Calculated properties

| compound | symmetry | functional | maximum phonon wavenumber at the r2SCAN level [cm^-1] | minimum r2SCAN phonon frequency at cell-doubling zone-boundary points (negative if imaginary) [cm^-1] | ω_upper/ω_lower of the lowest phonon gap (r2SCAN, 1 if none) | volumetric heat capacity at 298 K in the harmonic approximation (r2SCAN) [MJ/(m³·K)] |
|---|---|---|---|---|---|---|
| La3Ni2Si3 | Cmcm, no. 63 | r2SCAN, harmonic | 398 | 27 | 1.11 | 1.772 |